DFT results

## Pb2Sb2Te4S [#164]
HSE06+D3 results
magnetic moment: 0.00 μB per formula unit

## Ca3SnH2 [#63]
r2SCAN results
net moment: 0.00 μB/formula unit

## BaGdAgTe2Se [#63]
r²SCAN+rVV10 results
total magnetic moment per formula unit: 0.00 μB

## Ca2Mn4N2AsP [#38]
PBEsol results
remark: not the ground state
magnetic moment: 4.15 μB/formula unit

## SbOSeCl7 [P1]
r²SCAN+D4 results
total magnetic moment per formula unit: 0.00 μB

## Li2CoBr2Cl2 [#6]
r²SCAN+rVV10 results
total spin moment per formula unit: 0.00 μB

## KInBiSb2P [#62]
r2SCAN results
total magnetic moment: 0.00 μB/formula unit

## Tc3Ni7 [#12]
r2SCAN results
magnetic moment per formula unit: 0.00 μB

## NaNb5Se8 [#12]
r2SCAN results
total spin moment per formula unit: 0.00 μB

## VCoCu [#107]
PBE results
remark: another spin order may be lower
magnetic moment: 0.96 μB per formula unit

## SrMg8Zn15S24 [#1]
r²SCANh results
net moment per formula unit: 0.00 μB

## Ti6ON [P-31c]
r2SCAN results
total spin moment per formula unit: 0.00 μB